## silver(I) phosphate (space group P-43n, cubic)
r²SCAN + spin-orbit coupling results
remark: The undoped crystal's own electrons and holes change the coefficient by 10 μV/K or more up to 10¹⁸ per cm³ at 600 K and up to 10²⁰ at 900 K, and the second set's often at heavier doping and lower temperature too. Those values, of which some even have their sign reversed, hang on the gap, and on giving electrons and holes the same relaxation time. r2SCAN usually makes a gap too narrow. HSE06 gives these bands a gap of 1.76 eV
S_undoped(300 K): -580 uV/K
S_undoped(600 K): -307 uV/K
S_undoped(900 K): -232 uV/K

## FeSi-type RuSi (space group P213)
PBEsol results
V/N: 12.9 Å³ per atom

## KNaCdTe2 (space group I-4m2, tetragonal)
PET-OMat-S (machine-learned potential) results
elastic constant C11: 36.77 GPa
elastic constant C12: 8.72 GPa
elastic constant C13: 7.14 GPa
elastic constant C33: 29.82 GPa
elastic constant C44: -0.48 GPa

## ZnSc6S4 (space group Cmcm, orthorhombic)
r2SCAN results
interband part of Im ε(ω) at a photon energy of 3 eV: 5.6
interband part of Im ε(ω) at a photon energy of 5 eV: 5.2

## C13H10O4S2 (space group P21/m)
r²SCAN+rVV10 results
formation energy: -0.22 eV per atom

## Ca2Ni3PdP4 (space group P-4m2)
r2SCAN results
unscreened plasma energy of the conduction electrons: 3.87 eV
lowest principal unscreened plasma frequency: 2.98 eV
energy of the lowest plasmon mode: 17.91 eV
quasi-static Q_LSPR (−ε1/ε2) at 633 nm: 0.50
absorptance averaged over the solar spectrum in the opaque limit: 42 %
light transmittance τv of a 10 nm layer: 40 %

## 6R-tantalum(IV) sulfide
r²SCAN+rVV10 results
remark: the magnetic order is undecided
largest atom-resolved magnetic moment: 0.06 μB
μ0M: 0.00 T
absolute DOS spin polarization at EF: 0.00 %

## SrFe2(SO3)4 (space group P2/m, monoclinic)
r²SCAN+U results
mean force-constant self-term for Sr: 86 N/m
mean force-constant self-term for Fe: 237 N/m
mean force-constant self-term for S: 668 N/m
mean force-constant self-term for O: 273 N/m